Simulation summary

ZrNi [Pnma] by DFT-r2SCAN => mean Bader basin volume (Zr) 14.8 Å³, mean Bader basin volume (Ni) 18.3 Å³
HfBi [Cmcm] by DFT-r2SCAN => bulk modulus 94 GPa
LiMnIrO6 [P312, trigonal] by DFT-PBEsol (remark: doubtful) => density of states within about 0.4 eV of the Fermi level 0.537 states/eV per atom, spin polarisation near the Fermi level -3.17 %, largest spin moment on one atom 2.113 μB
Ca6SeS5 [C2/m, monoclinic] by DFT-r2SCAN (remark: without LO-TO splitting) => highest zone-center phonon frequency 276 cm-1
Ni2SnTe [P-6m2, hexagonal] by DFT-r2SCAN => field gradient Vzz (Te) 3.65 ×10²¹ V/m², field gradient's asymmetry (Te) 0.00
TmNiAl4 [Cmcm, orthorhombic] by DFT-r2SCAN => mean Bader charge (Tm) 1.43 e, mean Bader charge (Ni) -3.75 e, mean Bader charge (Al) 0.58 e
TiSn3O8 [Immm, orthorhombic] by DFT-PBEsol => highest zone-centre vibration of the computed cell 743.9 cm⁻¹, energy of mixing from TiO2 and SnO2 in the P42/mnm structure 25.52 meV/atom
VPd2Au [P4/mmm, tetragonal], [100] axis strained uniaxially by +0.75% by DFT-HSE06 => density of states within about 0.2 eV of the Fermi level 0.689 states/eV per atom, mean Fermi velocity 4.635 10⁵ m/s, energy relative to the unstrained cell 0.036 meV/atom, uniaxial stress, positive in tension 0.761 GPa
MgCu14Ga [Amm2] by DFT-r2SCAN => volume 12 Å³/atom
P6/mmm HfB2(10-11) on R-3m B6As(10-11) by r2SCAN+rVV10 => shortest distance across 1.99 Å, interface dipole -1.06 eV
MnGa2S3Te [P1], Ti substituting for Ga (site 1 of 2), 1 in 10 by DFT-r2SCAN => net spin moment of the cell 26 μB, largest spin moment on one atom 4.361 μB
GeSiO3 [Pm-3m, cubic] by DFT-r2SCAN => volume 9 Å³/atom